Formula & Symmetry & Method & Result \\
\hline
CaMgFeH$_{6}$ & F$\bar{4}$3m, no. 216 & DFT-PBEsol & unit cell volume (36 atoms) 294.1 Å³ \\
NiGa$_{5}$ & I4/mcm, no. 140 & DFT-r2SCAN & unit cell volume (24 atoms) 378.0 Å³ \\
BiSb7 & R3m & DFT-PBEsol & unit cell volume (hexagonal axes, Z = 3) 736.8 Å³; volume per atom 30.70 Å³ \\
AsP & C2/m & DFT-PBEsol & unit cell volume 146.0 Å³; number of formula units Z 4; volume per atom 18.25 Å³ \\
ZrZnGa$_{2}$ & P4/mmm, no. 123 & optB88-vdW & unit cell volume 67.62 Å³; number of formula units Z 1; volume per atom 16.90 Å³ \\
Hf$_{4}$CoP & P4/mcc, no. 124 & DFT-PBEsol & unit cell volume (Z = 2) 209.6 Å³; volume per atom 17.46 Å³ \\
Ba$_{3}$SrTa$_{2}$O$_{9}$ & P6$_{3}$/mmc, no. 194 & PET-OMAD-S+D3(BJ) (machine-learned potential) & unit cell volume (Z = 2) 479.2 Å³ \\
Ti6O & P-31m & DFT-PBEsol & unit cell volume (Z = 1) 103.7 Å³; volume per atom 14.81 Å³ \\
LiMgBeBC$_{2}$ & Pmma, no. 51 & DFT-r2SCAN & unit cell volume 102.5 Å³; number of formula units Z 2; volume per atom 8.540 Å³ \\
K$_{2}$Ru$_{3}$CuP$_{4}$ & P$\bar{4}$m2, no. 115 & DFT-r2SCAN & unit cell volume (10 atoms) 201.8 Å³ \\
La4Cu6MnS10 & P-1 & DFT-PBE & unit cell volume (Z = 1) 410.1 Å³ \\
Sn$_{2}$TaSb$_{3}$O$_{12}$ & P1, no. 1 & DFT-r2SCAN & unit cell volume 231.0 Å³; number of formula units Z 1; volume per atom 12.83 Å³ \\
CuZnGa$_{4}$ & I4/mcm, no. 140 & DFT-r2SCAN & unit cell volume (Z = 4) 383.5 Å³; volume per atom 15.98 Å³ \\
ScInPb$_{6}$ & Fm$\bar{3}$m, no. 225 & r2SCAN+rVV10 & unit cell volume 897.9 Å³; number of formula units Z 4 \\
Zr$_{20}$Sb$_{12}$N$_{3}$I & P$\bar{3}$1m, no. 162 & DFT-r2SCAN & unit cell volume (Z = 1) 749.9 Å³ \\
CsKNi$_{2}$F$_{6}$ & P4/mmm, no. 123 & DFT-r2SCAN & unit cell volume 136.3 Å³; number of formula units Z 1; volume per atom 13.63 Å³ \\